Compound & Symmetry & Functional & Remark & Result \\
\hline
rhombohedral molybdenum(IV) sulfide & - & r2SCAN+D3(BJ) & - & cell volume V (hexagonal axes) 160.6 Å³; number of atoms in the cell 9; volume per atom 17.84 Å³ \\
Y2CoRu2 & Immm & r2SCAN+rVV10 & - & unit cell volume (Z = 2) 193.0 Å³ \\
germanium diselenide & Pmc21, #26 & r2SCAN+rVV10 & - & unit cell volume 159.1 Å³; number of atoms in the cell 6 \\
Ti5Mn4Cu & P4/mmm, #123 & r2SCAN meta-GGA & doubtful & unit cell volume 137.9 Å³; number of formula units Z 1 \\
AgIn & P4/mmm, #123 & DFT (PBE) & - & unit cell volume (Z = 1) 42.60 Å³ \\
Mg2Zn2TeSe3 & Fmm2 & DFT (PBE) & - & volume of the conventional unit cell 857.6 Å³; number of formula units Z 4; volume per atom 26.80 Å³ \\
LaLuO3 & C2/m & DFT (PBEsol) & - & cell volume V (20 atoms) 287.7 Å³; volume per atom 14.39 Å³ \\
Ti2InO & P63/mmc, #194 & HSE06 hybrid DFT & - & cell volume V 112.5 Å³; number of atoms in the cell 8; volume per atom 14.06 Å³ \\
Cu2HgSiSeS2Te & Cm, #8 & r2SCAN meta-GGA & - & volume of the unit cell 354.9 Å³; number of atoms in the cell 16 \\
VRh4 & I4/m, #87 & r2SCAN meta-GGA & - & volume of the conventional unit cell 135.4 Å³; number of atoms in the cell 10 \\
strontium hexafluorogermanate & Fm-3m, #225 & PBEsol+D3(BJ)-ATM & - & cell volume V (32 atoms) 587.0 Å³ \\
Au5Zn4In & P4/mmm, #123 & r2SCAN meta-GGA & - & unit-cell volume 165.3 Å³; number of atoms in the cell 10; volume per atom 16.53 Å³ \\
thallous oxide & R-3m, #166 & revPBE+D3 & - & volume of the unit cell (hexagonal axes, 18 atoms) 418.3 Å³; volume per atom 23.24 Å³ \\
Li6AsO5Cl & F-43m, #216 & SevenNet-l3i5 (machine-learned potential) & - & conventional cell volume (Z = 4) 619.9 Å³ \\
alpha-lithia & - & r2SCAN+D3(BJ) & - & conventional cell volume 96.21 Å³; number of formula units Z 4 \\
Bi5V3O15 & P1, #1 & r2SCAN+U & - & volume of the conventional unit cell 321.5 Å³; number of atoms in the cell 23 \\
LaPt & P63/mmc, #194 & HSE12s+SOC & - & unit cell volume 106.3 Å³; number of atoms in the cell 4 \\
MoAl & Pmma & HSE06 hybrid DFT & - & unit cell volume 60.05 Å³; number of atoms in the cell 4; volume per atom 15.01 Å³ \\
Sr2AgN & R3m, #160 & r2SCAN+rVV10 & - & cell volume V (hexagonal axes, Z = 3) 292.1 Å³; volume per atom 24.34 Å³ \\
Ca5Pt3 & I4/mcm, #140 & r2SCAN meta-GGA & - & cell volume (Z = 4) 807.4 Å³ \\
LiMnVO4 & Imma & r2SCAN+U & - & cell volume 295.1 Å³; number of formula units Z 4 \\
Mg2Zn3S4Se & Imm2, #44 & r2SCAN meta-GGA & - & volume of the conventional unit cell 428.3 Å³; number of formula units Z 2; volume per atom 21.41 Å³ \\
cubic SrVO3 & Pm-3m & r2SCAN meta-GGA & - & unit-cell volume (Z = 1) 56.65 Å³; volume per atom 11.33 Å³ \\
HfMoCN & R3m, #160 & DFT (PBEsol) & - & cell volume (hexagonal axes, 24 atoms) 262.7 Å³ \\